Q: What does DFT (PBEsol) give for gallium sesquioxide (P-4m2)?
A: The conventional cell volume (5 atoms) is 56.30 Å³.

Q: What does DFT (PBE) give for alpha-zinc(II) chloride?
A: The unit-cell volume (12 atoms) is 336.1 Å³ and the volume per atom is 28.00 Å³.

Q: What does MACE-MPA-0 (machine-learned potential) give for the vanadium niobium oxide VNbO4 (Cmmm)?
A: The cell volume V is 139.6 Å³ and the number of formula units Z is 2.

Q: What does r2SCAN+SOC give for full-Heusler ScPd2Sn?
A: The cell volume V (16 atoms) is 279.5 Å³ and the volume per atom is 17.47 Å³.

Q: What does r2SCAN+rVV10 give for Bi26MnThAsSe18S2 (P1)?
A: The unit-cell volume (Z = 1) is 1492 Å³.

Task: estimate the r2SCAN meta-GGA result for ordered Hf0.5Zr1.5NbVN4 (P1).
Answer: unit-cell volume (16 atoms) 176.8 Å³

Task: estimate the r2SCAN meta-GGA result for the Ba-Ta-Ru compound BaTa10Ru8 (P4/mmm).
Answer: conventional cell volume (19 atoms) 354.5 Å³

Q: What does PET-OMAD-S (machine-learned potential) give for the indium gallium antimonide InGaSb2 (P3m1)?
A: The volume of the conventional unit cell is 126.1 Å³, the number of formula units Z is 1 and the volume per atom is 31.53 Å³.

Q: What does r2SCANh give for Ba12Sr4HfTi15O48 (R3m)?
A: The unit cell volume (hexagonal axes) is 3058 Å³ and the number of formula units Z is 3.

Q: What does r2SCAN meta-GGA give for Ag(BF4)F (P4/n)?
A: The volume of the conventional unit cell (Z = 2) is 176.8 Å³.

Task: estimate the r2SCAN meta-GGA result for the tantalum niobium chromium carbide Ta4NbCr3C4 (Pm).
Answer: cell volume V (12 atoms) 148.3 Å³ and volume per atom 12.36 Å³

Task: estimate the rev-vdW-DF2 result for the Ti-Mo-Ir compound Ti4MoIr3 (I4/mmm).
Answer: conventional cell volume 238.5 Å³ and number of formula units Z 2